DFT results

| Formula | Symmetry | Theory | Volume of the conventional unit cell (6 atoms) [Å³] |
|---|---|---|---|
| MoSSe | P6_3mc, no. 186 | PBE+D3(BJ) | 110.4 |